Simulation summary

| Crystal | Symmetry | Method | Result |
|---|---|---|---|
| Pd3InAl | P21/m | r2SCAN | energy above hull (E_hull) 102 meV atom⁻¹; crystal binding energy relative to isolated atoms 4.29 eV atom⁻¹; total DOS at the Fermi energy 0.30 per eV per atom; γ_bare 3.60 mJ/(mol K²); mass density 9.33 g/cm³ |
| tetragonal InZnAg₂ | P4/mmm | r2SCAN | energy above hull (E_hull) 53 meV atom⁻¹; crystal binding energy relative to isolated atoms 2.41 eV atom⁻¹; total DOS at the Fermi energy 0.21 per eV per atom; γ_bare 1.96 mJ/(mol K²); mass density 9.22 g/cm³ |
| TbB3O6 | Pbcn | r2SCAN, quasi-harmonic to first order, at constant pressure, with the electrons' part, if any | heat capacity at constant pressure at room temperature (r2SCAN) 141 J/(mol K) |
| monoclinic SrSb₃Se₆ | P2₁/m | r2SCAN+rVV10 | energy above hull (E_hull) 55 meV atom⁻¹; crystal binding energy relative to isolated atoms 3.31 eV atom⁻¹; total DOS at the Fermi energy 0.30 per eV per atom; γ_bare 7.1 mJ/(mol K²); mass density 5.49 g/cm³; ΔE_f with SOC -0.646 eV atom⁻¹ |
| orthorhombic CoMgLa | Cmcm | r2SCAN | energy above hull (E_hull) 77 meV atom⁻¹; crystal binding energy relative to isolated atoms 3.48 eV atom⁻¹; total DOS at the Fermi energy 0.43 per eV per atom; γ_bare 3.03 mJ/(mol K²); mass density 5.04 g/cm³ |
| orthorhombic Al₂Zn₁₀Y | Fmmm | r2SCAN | energy above hull (E_hull) 24 meV atom⁻¹; crystal binding energy relative to isolated atoms 2.19 eV atom⁻¹; total DOS at the Fermi energy 0.22 per eV per atom; γ_bare 6.8 mJ/(mol K²); mass density 6.57 g/cm³ |
| trigonal Ir₂RuY₃ | P3̄m1 | r2SCAN | energy above hull (E_hull) 21 meV atom⁻¹; crystal binding energy relative to isolated atoms 6.19 eV atom⁻¹; total DOS at the Fermi energy 0.36 per eV per atom; γ_bare 5.10 mJ/(mol K²); mass density 10.54 g/cm³; ΔE_f with SOC -0.690 eV atom⁻¹ |
| cubic ZnMo | Fd3̄m | r2SCAN, harmonic, at constant volume | harmonic vibrational heat capacity at 298 K calculated with r2SCAN 46.8 J/(mol K) |
| monoclinic Ga₂Sr₂SiO₇ | P2₁ | r2SCAN | S_vib at 50 K 18 J/(mol K); S_vib at 100 K 67 J/(mol K); S_vib at 200 K 164 J/(mol K); S_vib at 298 K 245 J/(mol K); S_vib at 600 K 419 J/(mol K); S_vib at 1000 K 563 J/(mol K) |
| 2H-vanadium diselenide (VSe2) | - | PBEsol+DMFT | γ_el 14.955 mJ/(mol K²) |
| YMgZn4 | P6/mmm | r2SCAN | energy above hull (E_hull) 0.0 meV atom⁻¹; crystal binding energy relative to isolated atoms 2.28 eV atom⁻¹; total DOS at the Fermi energy 0.48 per eV per atom; γ_bare 6.78 mJ/(mol K²); mass density 5.70 g/cm³ |
| monoclinic ReNaCsS₄ | P2₁/m | r2SCAN+rVV10 | energy above hull (E_hull) 57 meV atom⁻¹; crystal binding energy relative to isolated atoms 4.05 eV atom⁻¹; total DOS at the Fermi energy 0.41 per eV per atom; γ_bare 6.79 mJ/(mol K²); mass density 4.02 g/cm³; ΔE_f with SOC -0.864 eV atom⁻¹ |